DFT results

crystal; space group; functional; result
Ba₂NF; R-3m; PET-MAD-S 1.6 (machine-learned potential); "volume of the conventional unit cell (hexagonal axes) 277.9 Å³; number of formula units Z 3; volume per atom 23.15 Å³"
CaGeO4; P1; r2SCAN; "unit cell volume 1045 Å³; number of formula units Z 12; volume per atom 14.51 Å³"